Sc2O (P42/mnm) was studied in r²SCAN, where its modulus of elasticity in shear equals 73 GPa and its Young's modulus (Y) equals 183 GPa.

Within r2SCAN+rVV10, Im-3m Cr(110) on top of F-43m ZnSe(110) (remark: this method failed a lab check: work of separation) is found to have a work of separation per unit area of 2.07 J m⁻².

AlInGaBSb2As2 (Pm) was studied in GGA-PBEsol, where its highest phonon frequency at q = 0 for the cell used in the calculation equals 526.4 1/cm and its alloy formation enthalpy from the Pm parent compounds AlInGaBAs4 and AlInGaBSb4 equals 22.5 meV atom⁻¹.

Ba2Rh3PdSb4 (P-4m2) was studied in r²SCAN, where its a-axis length equals 4.726 Å and its c-axis lattice parameter equals 10.53 Å.

Cu4Te2SeS (I-42m) was studied in r²SCAN, where its N(EF) equals 0.62 per eV per atom.

Within r²SCAN, Zr4BTe4 (C2/m) is found to have a plasma energy ħω_p of 2.10 eV, a square root of the mean-square Fermi velocity of 3.86 ×10⁵ m/s, an electrical resistivity times electron MFP of 45.2 ×10⁻¹⁶ Ω m², a minimum plasma frequency of 0.85 eV, a maximum plasma frequency of 3.40 eV and an electrical resistivity times electron mean free path (ρ·λ) for transport along the best axis of 17.7 ×10⁻¹⁶ Ω m².

Within r2SCAN+rVV10, Cs4SnGe3Br12 (Im-3m) is found to have an electron effective mass of 0.25 mₑ.

P21/m ZrTe3(10-1) on R-3m Bi2Te3(0001) was studied in r2SCAN+rVV10 (remark: this method failed a lab check: work of separation), where its work of separation per unit area equals 0.304 J m⁻².

Within r2SCAN+rVV10 with HSE06 band edges, S at the O position (SO) in Ba4O3 (P-43m) (in the growth environment that most promotes this defect) is found to have an E_f(q = -2, EF = E_VBM) of 2.53 eV.

Na5EuTaP4 (Cc) was studied in r²SCAN, where its E_above_hull equals 0.0 meV atom⁻¹, its cohesive energy equals 3.43 eV/atom, its ρ equals 3.52 g/cm³ and its SOC-corrected formation energy equals -0.786 eV/atom.

K3Y2NpS6 (C2/m) was studied in HSE, where its calculated min. direct gap equals 2.08 eV.

Ti2VAu (P4/mmm) was studied in vdW-DF3-opt1, where its formation energy from the elements equals -0.27 eV/atom.

Mg3ZnO4 (P-43m) was studied in r²SCAN, where its lattice vibrational free energy at 50 K equals 72 meV atom⁻¹, its lattice vibrational free energy at 100 K equals 71 meV atom⁻¹, its lattice vibrational free energy at 200 K equals 64 meV atom⁻¹, its lattice vibrational free energy at 298 K equals 51 meV atom⁻¹, its lattice vibrational free energy at 600 K equals -26 meV atom⁻¹ and its lattice vibrational free energy at 1000 K equals -182 meV atom⁻¹.

Within r2SCAN with spin–orbit coupling, WMoSeS3 (P3m1) (remark: The undoped crystal's own electrons and holes change the coefficient by 10 μV/K or more up to 10¹⁹ per cm³ at 900 K, and the second set's often at heavier doping and lower temperature too. Those values hang on the gap, and on giving electrons and holes the same relaxation time. r2SCAN usually makes a gap too narrow. HSE06 gives these bands a gap of 1.08 eV) is found to have a Seebeck coefficient at zero doping and 600 K with 1/τ(E) ∝ DOS(E) of -72 μV/K and a Seebeck coefficient at zero doping and 900 K with 1/τ(E) ∝ DOS(E) of -64 μV/K.

Within r²SCAN, Zr2Ru3Bi2 (R3m) is found to have a r2SCAN Eg w/o SOC of 0.38 eV.

Within r²SCAN, the (1 0 0) facet of Ba3Ga4Si2 (C2/m) (a half-occupied layer of Ba termination above Ga and Si) is found to have an electron work function of 2.46 eV.